Calculated properties

Compound; Space group; Functional; Remark; Net magnetic moment [μB/formula unit]
tetragonal CrTiCN; P4/mmm, No. 123; DFT-PBE; not the ground state; 2.25
tetragonal BaFe2PBi; I4mm, No. 107; DFT-PBE; another spin order may be lower; 0.64
orthorhombic CuGe2Si4As3; Imm2, No. 44; hybrid DFT (HSE06); -; 0.00
tetragonal Y4GaS3; I4/mmm, No. 139; r2SCAN+rVV10; -; 0.00
orthorhombic silica; Pnma, No. 62; DFT (r2SCAN); -; 0.00
CaVF5; C2/c; DFT (r2SCAN); -; 0.00
tetragonal SmPaO4; I4_1/amd, No. 141; DFT (r2SCAN); 4f moments left out; 0.00
Sr2AlRuO6; Fm-3m; DFT (r2SCAN); -; 0.00